Simulation summary

r²SCAN+rVV10 with HSE06 band edges predicts that F-43m BeTe(110) on Pm-3m SrZrO3(100), fit 2 has a valence offset (film less substrate) of 1.83 eV and a conduction offset (film less substrate) of -0.631 eV. r²SCAN+rVV10 with HSE06 band edges gives cubic BeS (110)/tetragonal Bi<sub>2</sub>O<sub>2</sub>Se (101), fit 2 a valence offset (film less substrate) of -1.11 eV and a conduction offset (film less substrate) of 2.02 eV. r²SCAN+rVV10 with HSE06 band edges predicts that Fm-3m NaBr(110) on Pnnm InS(101) has a valence offset (film less substrate) of -1.88 eV and a conduction offset (film less substrate) of 1.57 eV. r²SCAN+rVV10 with HSE06 band edges gives cubic Cu<sub>3</sub>NbSe<sub>4</sub> (110)/orthorhombic BaB<sub>2</sub>Se<sub>6</sub> (001) a valence offset (film less substrate) of 0.14 eV and a conduction offset (film less substrate) of -0.30 eV. r²SCAN+rVV10 with HSE06 band edges gives rhombohedral GaGeTe (0001)/orthorhombic Ta<sub>3</sub>N<sub>5</sub> (001) a valence offset (film less substrate) of 0.40 eV and a conduction offset (film less substrate) of -1.03 eV. r²SCAN+rVV10 with HSE06 band edges gives cubic PbS (110)/cubic Y<sub>2</sub>O<sub>3</sub> (110) a valence offset (film less substrate) of 2.30 eV and a conduction offset (film less substrate) of -2.93 eV. r²SCAN+rVV10 with HSE06 band edges gives orthorhombic BiGaO<sub>3</sub> (001)/trigonal GeO<sub>2</sub> (10-10) a valence offset (film less substrate) of 2.24 eV and a conduction offset (film less substrate) of -0.25 eV. r²SCAN+rVV10 with HSE06 band edges predicts that cubic La<sub>2</sub>Hf<sub>2</sub>O<sub>7</sub> (110)/rhombohedral SnSb<sub>2</sub>Te<sub>4</sub> (0001) has a valence offset (film less substrate) of -1.93 eV and a conduction offset (film less substrate) of 3.76 eV. r²SCAN+rVV10 with HSE06 band edges gives hexagonal NaO (0001)/rhombohedral CrBr<sub>3</sub> (0001) a valence offset (film less substrate) of 1.11 eV and a conduction offset (film less substrate) of 2.08 eV. r²SCAN+rVV10 with HSE06 band edges predicts that tetragonal MgGeP<sub>2</sub> (001)/cubic BN (100) has a valence offset (film less substrate) of 1.66 eV and a conduction offset (film less substrate) of -2.05 eV. r²SCAN+rVV10 with HSE06 band edges predicts that hexagonal BN (0001)/tetragonal CaWO<sub>4</sub> (101) has a valence offset (film less substrate) of 0.167 eV and a conduction offset (film less substrate) of 0.103 eV. r²SCAN+rVV10 with HSE06 band edges gives Fm-3m MgO(100) on Fd-3m Si(100) a valence offset (film less substrate) of -3.72 eV and a conduction offset (film less substrate) of 1.86 eV.